Ba5As3O12Cl in P63/m, No. 176, at 300 K | r2SCAN | lattice thermal conductivity (a): 0.98 W/(m K) | lattice thermal conductivity (b): 0.98 W/(m K) | lattice thermal conductivity (c): 1.2 W/(m K)
CaSrGe in Pnma, No. 62, at 300 K | r2SCAN | lattice thermal conductivity (a): 1.7 W/(m K) | lattice thermal conductivity (b): 1.9 W/(m K) | lattice thermal conductivity (c): 1.9 W/(m K)
FeLa4OS6 in Cm, No. 8, at 600 K | r2SCAN | lattice thermal conductivity (a): 0.50 W/(m K) | lattice thermal conductivity (b): 0.52 W/(m K) | lattice thermal conductivity (c): 0.55 W/(m K)
CaHfB2O6 in R-3, No. 148, at 600 K | r2SCAN | lattice thermal conductivity (a): 4.0 W/(m K) | lattice thermal conductivity (b): 4.0 W/(m K) | lattice thermal conductivity (c): 2.4 W/(m K)
CsIn3 in I-4m2, at 300 K | r2SCAN | lattice thermal conductivity (a): 0.54 W/(m K) | lattice thermal conductivity (b): 0.54 W/(m K) | lattice thermal conductivity (c): 0.56 W/(m K)
CdInSbTe in R3m, at 600 K | r2SCAN+rVV10 | lattice thermal conductivity: 2.2 W/(m K) | isotopically pure lattice thermal conductivity: 2.2 W/(m K) | lattice thermal conductivity in 100 nm grains: 1.4 W/(m K) | lattice thermal diffusivity: 1.9 mm²/s | isochoric heat capacity: 1.19 MJ/(m³ K) | heat capacity weighted anharmonic linewidth percent of frequency: 4.6
CrPSe4 in C2/m, No. 12, at 600 K | r2SCAN+rVV10 | lattice thermal conductivity (a): 3.7 W/(m K) | lattice thermal conductivity (b): 2.4 W/(m K) | lattice thermal conductivity (c): 0.61 W/(m K)
GaCdSbS in R3m, No. 160, at 600 K | r2SCAN+rVV10 | lattice thermal conductivity (a): 5.3 W/(m K) | lattice thermal conductivity (b): 5.3 W/(m K) | lattice thermal conductivity (c): 4.6 W/(m K)